Simulation summary

compound, symmetry, theory, remark, result
Ca2AgIn, Fm-3m, OFR2, -, volume of the conventional unit cell 415.4 Å³; number of atoms in the cell 16; volume per atom 25.96 Å³
Al3As3N8, Pm, PET-OMat-S (machine-learned potential), -, unit cell volume (14 atoms) 169.1 Å³
WHfNbO6, P1, DFT-HSE06, doubtful, cell volume (Z = 1) 199.8 Å³
AgCuSb, F-43m, DFT (LDA), -, volume of the unit cell (Z = 4) 223.2 Å³
CrSO6, P4mm, PET-OMAD-S (machine-learned potential), -, unit cell volume 105.6 Å³; number of formula units Z 1
CaY, R-3m, optB86b-vdW, -, unit cell volume (hexagonal axes) 421.2 Å³; number of atoms in the cell 12
Zr2NiGeSi, C2/m, DFT-r2SCAN, -, conventional cell volume (Z = 4) 327.8 Å³
Zn2Zr3O8, C2/m, SevenNet-0 (machine-learned potential), -, cell volume (Z = 2) 347.0 Å³
LiMgTeI, P3m1, PET-OMAD-S (machine-learned potential), -, volume of the unit cell (4 atoms) 118.8 Å³
Ba2CuPtGe6, Amm2, DFT-HSE06, -, cell volume (Z = 2) 427.9 Å³; volume per atom 21.39 Å³
LiVO3, R3, r2SCAN+rVV10, -, "volume of the unit cell (hexagonal axes, 60 atoms) 631.2 Å³"
Y2Si5, P1, DFT-r2SCAN, -, volume of the conventional unit cell 1550 Å³; number of formula units Z 11
SiC, P3m1, CHGNet 0.3.0 (machine-learned potential), -, unit-cell volume (10 atoms) 105.0 Å³
Ca2BiAsO6, Cmc21, DFT-r2SCAN, -, unit cell volume (Z = 4) 590.7 Å³
cubic spinel Zn2GeO4, -, DFT-r2SCAN, -, unit cell volume 577.9 Å³; number of atoms in the cell 56; volume per atom 10.32 Å³
Cu2AlCrO4, P-3m1, r2SCAN+U, -, unit-cell volume 82.96 Å³; number of formula units Z 1
W15RhB16, C2, DFT-r2SCAN, -, unit cell volume (64 atoms) 661.1 Å³
NaLi3Au2In2, P-4m2, DFT-r2SCAN, -, volume of the conventional unit cell 144.9 Å³; number of formula units Z 1
Lu3H2Br4, P-3m1, r2SCAN+rVV10, -, cell volume V (Z = 1) 192.4 Å³
hcp Ga, -, DFT-PBEsol, -, volume of the unit cell 35.72 Å³; number of atoms in the cell 2
In2AsP, P-4m2, DFT-r2SCAN, -, conventional cell volume 108.3 Å³; number of formula units Z 1
AgAu3In4O8, R-3m, DFT-PBEsol, -, "conventional cell volume (hexagonal axes, Z = 3) 702.2 Å³; volume per atom 14.63 Å³"
YAgTe2, Pnma, r2SCAN+rVV10, -, unit cell volume 485.1 Å³; number of formula units Z 4
Ga4PN3, P-43m, DFT-r2SCAN, -, unit cell volume 107.2 Å³; number of atoms in the cell 8
InGa2AlSb4, C2/m, DFT-r2SCAN, -, unit cell volume 399.3 Å³; number of formula units Z 2; volume per atom 24.96 Å³
V2Se5, C2/c, PET-OMat-S (machine-learned potential), -, unit cell volume (Z = 4) 599.8 Å³
ScV5Ru6, Cmmm, DFT-r2SCAN, -, cell volume 333.4 Å³; number of formula units Z 2
MnCoCuPb, F-43m, DFT-PBE, -, unit cell volume 241.5 Å³; number of atoms in the cell 16
LiIn2Si2N5, Cmc21, DFT-r2SCAN, -, conventional cell volume (40 atoms) 475.2 Å³
ordered AlP0.5As0.5, P-4m2, PET-MAD-S 1.6 (machine-learned potential), -, unit-cell volume 86.81 Å³; number of atoms in the cell 4
Cd2CuInSe4, Cm, rev-vdW-DF2, -, unit cell volume (Z = 2) 441.4 Å³
ordered SrSe0.25S0.75, Pm-3m, WC, -, unit cell volume (8 atoms) 221.4 Å³